DFT results

- BaZn(BO3)F (space group P-6), F vacancy defect: DD-RSH-CAM (+/-) transition level above the valence band 5.83 eV, (+/-) transition level below the conduction band 1.92 eV
- BaS2 (space group C2/c), N on S's site: r2SCAN+rVV10 with HSE06 band edges (+/0) donor level above the valence band 0.97 eV, (+/0) donor level below the conduction band 1.73 eV, (0/-) acceptor level above the valence band 1.88 eV, (0/-) acceptor level below the conduction band 0.83 eV
- CaMg2N2 (space group P-3m1), Ca self-interstitial: hybrid DFT (HSE06) (remark: further charges may be stable) (2+/+) double donor level above the valence band 3.19 eV, (2+/+) double donor level below the conduction band 0.06 eV, (+/0) donor level above the valence band 3.24 eV, (+/0) donor level below the conduction band 0.01 eV
- K3Ge(OH)S3·H2O (space group P-1), substitutional Sb impurity at the Ge site: hybrid DFT (HSE06) (remark: further charges may be stable) (+/-) transition level above the valence band 2.46 eV, (+/-) transition level below the conduction band 1.81 eV
- Cd2Sn2AsP3 (space group C2), Cd vacancy defect: r2SCAN+rVV10 with HSE06 band edges (remark: further charges may be stable) (0/2-) transition level above the valence band 0.45 eV, (0/2-) transition level below the conduction band 0.51 eV
- IrAs3 (space group Im-3), Sn on As's site: r2SCAN with HSE06 band edges (0/-) acceptor level above the valence band 0.00 eV, (0/-) acceptor level below the conduction band 0.75 eV
- ThOSe (space group P4/nmm), O vacancy defect: hybrid DFT (HSE06) (remark: further charges may be stable) (2+/+) double donor level above the valence band 0.80 eV, (2+/+) double donor level below the conduction band 0.81 eV, (+/0) donor level above the valence band 1.43 eV, (+/0) donor level below the conduction band 0.18 eV
- LiTaO3 (space group Pnma), Li antisite on the Ta site: hybrid DFT (HSE06) (0/-) acceptor level above the valence band 1.49 eV, (0/-) acceptor level below the conduction band 2.75 eV, (-/4-) transition level above the valence band 1.70 eV, (-/4-) transition level below the conduction band 2.54 eV